compound & symmetry & system & theory & remark & result \\
\hline
CSi9 & I-4 & - & HSE & - & calculated smallest direct gap 1.727 eV \\
Ni2CoSn & F-43m & - & GGA-PBEsol & - & volume 12.4 Å³ per atom \\
tetragonal rutile tin dioxide & - & missing oxygen atom (VO) & HSE & shallow levels aren't counted & highest stable charge 2 e; lowest stable charge 0 e \\
Cd2InPN4 & Pmn21 & - & PBEsol+D3(BJ) & - & calculated smallest direct gap 0.233 eV \\